DFT results

Compound & Symmetry & System & Method & Remark & Result \\
\hline
3C-SiC & F-43m & Al$_{\mathrm{Si}}$-v$_{\mathrm{Si}}$ pair & DFT-HSE06 & Al_Si–v_Si(+1) can rearrange into a lower defect; Al_Si–v_Si can rearrange into a lower defect; shallow levels aren't counted & highest stable charge state 1 e \\
monoclinic HfO$_{2}$ & P2$_{1}$/c & v$_{\mathrm{Hf}}$-v$_{\mathrm{O}}$ pair & DFT-HSE06 & the host may rearrange around v_Hf–v_O(+2); a lower state of v_Hf–v_O(+2) may be missing; shallow levels aren't counted & highest stable charge state 2 e \\
hexagonal GaN & - & Si$_{\mathrm{Ga}}$-H$_{\mathrm{i}}$ pair & DFT-HSE06 & shallow levels aren't counted & highest stable charge state 2 e; lowest stable net charge 0 e \\
β-Ga$_{2}$O$_{3}$ & C2/m & Cl$_{\mathrm{O}}$-Li$_{\mathrm{Ga}}$ pair & DFT-HSE06 & the host may rearrange around Cl_O–Li_Ga(+2); shallow levels aren't counted & highest stable charge state 2 e \\
diamond-cubic Ge & Fd-3m & vacancy of Ge next to interstitial F & DFT-HSE06 & shallow levels aren't counted & highest stable charge state 1 e; lowest stable net charge -3 e \\